Computed values

Compound  Symmetry  Case  Theory  net magnetic moment μ [Bohr magnetons per atom]
europium germanide Eu₅Ge₃  I4/mcm, #140  -  r2SCAN  4.39
nickel molybdenum oxide NiMoO₃  R3̄, #148  +2% isotropic strain within the (0001) plane  r2SCAN  0.19